Simulation summary

When Cs2AgSnBr5 (Cmc2_1, orthorhombic) is calculated with r2SCAN+rVV10, the E_hull is 45 meV per atom, the E_coh is 3.02 eV atom⁻¹, the ρ is 4.54 g/cm³ and the spin-orbit-corrected formation energy per atom is -1.284 eV atom⁻¹.